Calculated properties

| crystal | symmetry | method | result | expt. |
|---|---|---|---|---|
| manganese(III) oxide | Immm, #71 | r²SCAN+U | density 4.93 g/cm³; energy above competing phases 103 meV/atom; states at Fermi level 0.23 per eV per atom | Mn2O3 (cubic, Ia-3): density 4.81 g/cm³ |
| (C₂H₆SBr)₂(TeBr₆) | P2₁/c, #14 | r²SCAN+D4 | density 2.85 g/cm³; energy above competing phases 20 meV/atom | - |
| HfRbFrF₆ | F4̄3m, #216 | r²SCAN | density 5.18 g/cm³ | - |
| OsRhLi₄O₆ | C2, #5 | r²SCAN | density 6.38 g/cm³; energy above competing phases -12 meV/atom; cohesive energy 4.76 eV/atom | - |
| gallium monochloride | Fm3̄m, #225 | r²SCAN+D3 | density 3.03 g/cm³ | - |
| Co₂Ba₂O₅ | P1̄, #2 | r²SCAN+U | density 5.83 g/cm³ | - |
| PNH₃Cl₃ | Cm, #8 | r²SCAN+D4 | density 1.93 g/cm³; energy above competing phases 107 meV/atom | - |
| SiBO₃F | P2₁, #4 | r²SCAN+rVV10 | density 2.81 g/cm³; cohesive energy 6.28 eV/atom | - |
| AlPt₂Tb | Pnma, #62 | GGA-PBE | density 12.86 g/cm³; states at Fermi level 0.50 per eV per atom | - |
| inverse Heusler CoFe₂Ti | - | r²SCAN | density 7.39 g/cm³; energy above competing phases 40 meV/atom; cohesive energy 4.90 eV/atom; states at Fermi level 0.46 per eV per atom | - |
| Mg₇Gd | Im3̄m, #229 | GGA-PBE | density 2.77 g/cm³; energy above competing phases 49 meV/atom; cohesive energy 1.77 eV/atom; states at Fermi level 0.61 per eV per atom | - |
| Ce₂SrBaO₆ | Pmn2₁, #31 | r²SCAN | density 6.03 g/cm³; energy above competing phases 18 meV/atom; cohesive energy 6.30 eV/atom | - |
| rock salt mercury telluride | - | r²SCAN | density 9.65 g/cm³; energy above competing phases 151 meV/atom; cohesive energy 1.42 eV/atom; states at Fermi level 0.63 per eV per atom | HgTe (F-43m): cohesive energy 295 kJ/mol (heats of formation); HgTe (zincblende, F-43m): density 8.1 g/cm³ (300 K) |
| CsMnF4 | P-62m | r²SCAN+U+rVV10 | density 4.32 g/cm³ | - |
| Fe₂Na₃S₄ | Cmmm, #65 | GGA-PBEsol | density 2.78 g/cm³; states at Fermi level 0.15 per eV per atom | Fe2Na3S4 (Pnma): density 2.71 g/cm³ (X-ray density, X-ray diffraction) |
| YbEuCa₃O₅ | P4/nmm, #129 | r²SCAN | density 6.13 g/cm³; energy above competing phases 15 meV/atom; cohesive energy 5.62 eV/atom; states at Fermi level 0.31 per eV per atom | - |